Simulation summary

We ran r2SCAN+U on BaZnMn2F8 (P2/m) and found that its mean Mn spin magnetic moment including the spin polarization it induces is 5 Bohr magnetons.
When BaNi3Cu2 (P6/mmm) is calculated with DFT-r2SCAN, the mean Ni spin magnetic moment including the spin polarization it induces is 0.21 Bohr magnetons.